r²SCAN+U predicts that BaMnP2O7 (P-1) has a hole mass 43° off the bc-plane normal of 24 m_e.
r²SCAN gives CaSiP₂ (#92) a hole effective mass in the ab plane of 1.1 m_e and an effective hole mass along the crystallographic c axis of 7.1 m_e.
r²SCAN gives CuSrN (#15) a hole mass 3° off the bc-plane normal of 1.3 m_e, a hole effective mass at 3° from the c axis of 3.3 m_e and a hole effective mass along the b axis of 5.3 m_e.
r²SCAN+U+rVV10 gives C4H8CoO7 (P-1) a m*h (5° off [110]) of 12 m_e.
r²SCAN+rVV10 gives AuFrO₂ (#63) an effective hole mass along the crystallographic c axis of 0.94 m_e, a hole effective mass along a of 4.7 m_e and a hole effective mass along the b axis of 27 m_e.
r²SCAN predicts that Tl₃PO₄ (#173) has a hole effective mass in the ab plane of 1.9 m_e and an effective hole mass along the crystallographic c axis of 0.84 m_e.
r²SCAN+rVV10 predicts that Gd2H2Br3Cl (P3m1) has a hole effective mass in the ab plane of 2.1 m_e and an effective hole mass along the crystallographic c axis of 1.8 m_e.
r²SCAN+U gives MnBaF₄ (#36) an effective hole mass along the crystallographic c axis of 43 m_e.